Calculated properties

compound; space group; case; theory; remark; result
FeGe(OH)6; No. 1; -; optB88-vdW; -; cell volume per atom 7.7 A^3/atom
BaMg3La2; No. 123; -4.5% uniaxial strain parallel to [110]; HISS; -; lowest zone-center optical phonon frequency (negative if imaginary) 54.51 1/cm
Co(N2H5)2(SO4)2; P-1; -; HSE; -; magnitude of the largest Co magnetic moment within atomic spheres 2.65 μ_B
MgS; P63/mmc; -; DD-r2SCANH; -; calculated energy band gap 5.03 eV
Sc3WFe8; No. 160; -; r²SCAN; -; "volume dependence of the magnetic moment, ∂ln m/∂ln V 1.11; bulk modulus of elasticity 137 GPa"
V6CrRu; No. 200; -; r²SCAN; -; "average partial charge on vanadium by Bader partitioning 0.46 e; average partial charge on chromium by Bader partitioning -0.77 e; average partial charge on ruthenium by Bader partitioning -2.02 e"
LiSr4B3N6; Im-3m; (100) surface, ending in half a plane of Sr over N, from the bulk band edges; r²SCAN; The ionisation energy lies outside the usual range, so it may be wrong; E_vac − E_VBM 1.58 eV
La3CdAlS7; No. 173; neutral S vacancy (V_S) (site 1 of 3), 24-atom supercell; HSE; -; "calculated maximum gap around the Fermi energy 1.933 eV; calculated electronic gap between occupied and empty levels 1.933 eV"